Task: estimate the r²SCAN result for GaMnNi₂Sc₂ (space group P-3m1, No. 164).
Answer: volume of the unit cell (18 atoms) 270.7 Å³ and volume per atom 15.04 Å³

Q: What does r²SCAN give for NaSe2F2 (space group C2/m)?
A: The volume of the unit cell is 184.9 Å³, the number of atoms in the cell is 10 and the volume per atom is 18.49 Å³.

Q: What does HISS give for O₅SrV₂ (space group Pmmn, No. 59)?
A: The volume of the unit cell (16 atoms) is 213.0 Å³.

Task: estimate the MACE-MPA-0 (machine-learned potential) result for HI₂K (space group C2/c, No. 15) (remark: doubtful: it relaxed to a cell whose proportions differ from the given one's by over 8%).
Answer: volume of the unit cell 674.2 Å³ and number of formula units Z 4

Task: estimate the optB88-vdW result for BaGeSi₂Zn₄ (space group P4/mmm, No. 123).
Answer: volume of the unit cell (Z = 1) 163.3 Å³

Q: What does GGA-PBEsol give for CsKTe (space group P4/nmm)?
A: The volume of the unit cell is 271.4 Å³ and the number of formula units Z is 2.

Task: estimate the r2SCAN+D4 result for Cd2MgHg2ZnS6 (space group Cm).
Answer: volume of the unit cell (24 atoms) 571.2 Å³

Task: estimate the r²SCAN result for BaHfO₆PbSr (space group F-43m, No. 216).
Answer: volume of the unit cell (Z = 4) 592.2 Å³

Task: estimate the HSE06+D3 result for O₃PdSe (space group C2/m, No. 12).
Answer: volume of the unit cell 292.2 Å³, number of atoms in the cell 20 and volume per atom 14.61 Å³

Q: What does HSE give for Zr3TaPt2Ge4 (space group Cm)?
A: The volume of the unit cell is 349.4 Å³ and the number of atoms in the cell is 20.

Q: What does r²SCAN give for SrBiSbO6 (space group P312)?
A: The volume of the unit cell is 137.5 Å³, the number of formula units Z is 1 and the volume per atom is 15.28 Å³.

Task: estimate the r²SCAN result for Co3SnSi (space group P4/nmm).
Answer: volume of the unit cell (40 atoms) 548.8 Å³ and volume per atom 13.72 Å³

Q: What does GGA-PBEsol give for NaO₂Y (space group R-3m, No. 166)?
A: The volume of the unit cell (hexagonal axes, 12 atoms) is 163.4 Å³ and the volume per atom is 13.62 Å³.

Q: What does GGA-PBEsol give for Mo₂Si (space group I4/mcm, No. 140)?
A: The volume of the unit cell (12 atoms) is 170.8 Å³ and the volume per atom is 14.23 Å³.

Task: estimate the PET-OMAD-S (machine-learned potential) result for MgSe₃Sn₂ (space group P-3m1, No. 164).
Answer: volume of the unit cell (6 atoms) 146.7 Å³

Q: What does r²SCAN give for ordered SrMnSn₀.₇₅Ge₀.₂₅ (space group I4mm, No. 107) (remark: not the ground state)?
A: The volume of the unit cell is 661.7 Å³ and the number of atoms in the cell is 24.